DFT results

Al1 Bi1 Hf1 Pt2 Zr1 (No. 82), +1% [001] uniaxial strain by DFT-PBEsol → hole eff. mass (directional harmonic avg.) 0.612 m_0, total energy per atom referenced to zero strain 0.898 meV atom⁻¹, axial stress under uniaxial loading (tensile positive) 1.389 GPa
C3 N6 Sc2 (No. 167), external pressure of 10 GPa by DFT-PBEsol → hole eff. mass (directional harmonic avg.) 0.936 m_0